DFT results

1. anti-K2NiF4-type OP2Sr4: r2SCAN+rVV10 energy above the ground-state hull 0.0 meV per atom, cohesive energy (E_coh) 4.34 eV atom⁻¹, density 3.90 g cm⁻³
2. CsLiF2 (C2/c): r2SCAN energy above the ground-state hull 0.0 meV per atom, cohesive energy (E_coh) 4.02 eV atom⁻¹, density 4.17 g cm⁻³
3. orthorhombic FHoSe (Pnma): r2SCAN (remark: 4f levels left out) energy above the ground-state hull 20 meV per atom, density 6.97 g cm⁻³
4. tetragonal CuGaGeS4 (I-4): r2SCAN energy above the ground-state hull 2 meV per atom, cohesive energy (E_coh) 3.78 eV atom⁻¹, density 3.93 g cm⁻³; vs experiment: CuGaGeS4 (tetragonal): density 3.88 g/cm³ (calculated from lattice parameters, X-ray)
5. monoclinic Al2Cl2SeTe (Cm): r2SCAN+rVV10 energy above the ground-state hull 34 meV per atom, cohesive energy (E_coh) 3.77 eV atom⁻¹, density 3.21 g cm⁻³, spin-orbit-corrected formation energy per atom -1.215 eV atom⁻¹
6. monoclinic CaNiO7P2 (P21/c): r2SCAN+U energy above the ground-state hull 27 meV per atom, density 3.59 g cm⁻³
7. triclinic Cl12La7Pd (P-1): r2SCAN+rVV10 energy above the ground-state hull 75 meV per atom, cohesive energy (E_coh) 4.81 eV atom⁻¹, density 4.22 g cm⁻³
8. monoclinic Cu2O5W (C2/m): r2SCAN energy above the ground-state hull 69 meV per atom, cohesive energy (E_coh) 5.22 eV atom⁻¹, density 6.04 g cm⁻³, spin-orbit-corrected formation energy per atom -1.467 eV atom⁻¹
9. rhombohedral Cl16H14O20Sn21 (R32): r2SCAN energy above the ground-state hull 0.0 meV per atom, cohesive energy (E_coh) 3.75 eV atom⁻¹, density 4.34 g cm⁻³, spin-orbit-corrected formation energy per atom -1.221 eV atom⁻¹; vs experiment: density 4.42 g/cm³
10. Tl2BiGaO4 (Pmn21): r2SCAN+rVV10 energy above the ground-state hull 76 meV per atom, cohesive energy (E_coh) 3.99 eV atom⁻¹, density 8.25 g cm⁻³, spin-orbit-corrected formation energy per atom -1.198 eV atom⁻¹
11. cubic Cl6Fr2NaNp (Fm-3m): r2SCAN+U energy above the ground-state hull 0.0 meV per atom, density 4.59 g cm⁻³
12. cubic O8Te3Zr (Ia-3): r2SCAN energy above the ground-state hull 0.0 meV per atom, cohesive energy (E_coh) 4.69 eV atom⁻¹, density 5.41 g cm⁻³, spin-orbit-corrected formation energy per atom -1.735 eV atom⁻¹
13. monoclinic CrMnO6Tl (C2): r2SCAN+U energy above the ground-state hull 75 meV per atom, density 6.81 g cm⁻³, spin-orbit-corrected formation energy per atom -1.485 eV atom⁻¹
14. orthorhombic LiOSSb (Pca21): r2SCAN+rVV10 energy above the ground-state hull 38 meV per atom, cohesive energy (E_coh) 3.85 eV atom⁻¹, density 3.96 g cm⁻³, spin-orbit-corrected formation energy per atom -1.254 eV atom⁻¹
15. Rb2TlNbS4 (I-4): r2SCAN+rVV10 energy above the ground-state hull 88 meV per atom, cohesive energy (E_coh) 4.04 eV atom⁻¹, density 3.72 g cm⁻³, spin-orbit-corrected formation energy per atom -1.133 eV atom⁻¹
16. MnSnOCl2 (Cmcm): r2SCAN+U+rVV10 energy above the ground-state hull 110 meV per atom, density 4.22 g cm⁻³, spin-orbit-corrected formation energy per atom -1.462 eV atom⁻¹
17. monoclinic Er2Na3NdSe6 (C2/m): r2SCAN+rVV10 (remark: 4f levels left out) energy above the ground-state hull 5 meV per atom, density 5.58 g cm⁻³
18. orthorhombic CsCuF5Ni (Imma): r2SCAN+U energy above the ground-state hull 6 meV per atom, density 4.69 g cm⁻³
19. Ca4Mn4O11 (P21): r2SCAN+U energy above the ground-state hull 52 meV per atom, density 4.36 g cm⁻³
20. BaCoCm2O5 (Immm): r2SCAN+U energy above the ground-state hull 0.0 meV per atom, density 9.66 g cm⁻³, total moment μ_tot 0.00 μB per formula unit, spin-orbit-corrected formation energy per atom -2.940 eV atom⁻¹
21. triclinic C6H7BrClN (P-1): r2SCAN+rVV10 energy above the ground-state hull 166 meV per atom, cohesive energy (E_coh) 4.57 eV atom⁻¹, density 1.91 g cm⁻³
22. Nd6CdSi2S14 (P3): r2SCAN (remark: 4f levels left out) energy above the ground-state hull 0.0 meV per atom, density 4.72 g cm⁻³
23. triclinic C16H16N2O2 (P-1): r2SCAN+rVV10 energy above the ground-state hull 144 meV per atom, cohesive energy (E_coh) 5.06 eV atom⁻¹, density 1.41 g cm⁻³
24. Na2NpO2Br4 (C2/m): r2SCAN+rVV10 energy above the ground-state hull 83 meV per atom, cohesive energy (E_coh) 4.04 eV atom⁻¹, density 4.60 g cm⁻³, spin-orbit-corrected formation energy per atom -1.959 eV atom⁻¹
25. monoclinic C8H7NO6 (P21/m): r2SCAN+rVV10 energy above the ground-state hull 172 meV per atom, cohesive energy (E_coh) 5.14 eV atom⁻¹, density 1.74 g cm⁻³
26. orthorhombic BaLa2NiO5 (Immm): r2SCAN+U energy above the ground-state hull 0.0 meV per atom, density 6.61 g cm⁻³
27. rhombohedral FeNa2O6Te (R3): r2SCAN+U energy above the ground-state hull 16 meV per atom, density 4.41 g cm⁻³, spin-orbit-corrected formation energy per atom -1.553 eV atom⁻¹
28. rhombohedral BaO6Sr2Te (R-3): r2SCAN energy above the ground-state hull 97 meV per atom, cohesive energy (E_coh) 4.96 eV atom⁻¹, density 5.50 g cm⁻³, spin-orbit-corrected formation energy per atom -2.456 eV atom⁻¹
29. monoclinic Br2FKSn (P21/m): r2SCAN+rVV10 energy above the ground-state hull 0.0 meV per atom, cohesive energy (E_coh) 3.45 eV atom⁻¹, density 4.17 g cm⁻³, spin-orbit-corrected formation energy per atom -1.799 eV atom⁻¹
30. orthorhombic C2LiN4Sc (Pbcn): r2SCAN energy above the ground-state hull 0.0 meV per atom, cohesive energy (E_coh) 5.85 eV atom⁻¹, density 2.38 g cm⁻³
31. CsPbFe2Br8 (Cm): r2SCAN+U+rVV10 energy above the ground-state hull 74 meV per atom, density 4.19 g cm⁻³, spin-orbit-corrected formation energy per atom -0.970 eV atom⁻¹
32. orthorhombic CdCsF6Ga (Imma): r2SCAN energy above the ground-state hull 0.0 meV per atom, cohesive energy (E_coh) 3.95 eV atom⁻¹, density 4.72 g cm⁻³